Computed values

| Formula | Space group | Theory | Remark | Total magnetic moment [μB/formula unit] |
|---|---|---|---|---|
| Mg5Al6O14 | Pmma | r2SCAN meta-GGA | - | 0.00 |
| orthorhombic perovskite RuCaO3 | - | DFT (PBEsol) | - | 1.07 |
| Co3NiBaO8 | R-3m | r2SCAN meta-GGA | - | 1.00 |
| Ti3LiO6 | Cm | r2SCAN meta-GGA | the magnetic order is undecided | 1.0 |
| FeNaFr2Cl6 | Fm-3m | r2SCAN meta-GGA | another spin order may be lower | 5.0 |
| C15 Pt2La | - | revTPSS | - | 0.00 |
| RhAu | P-6m2 | r²SCAN+rVV10 | another spin order may be lower | 1.04 |
| GdVO4 | I41/a | r2SCAN meta-GGA | - | 0.00 |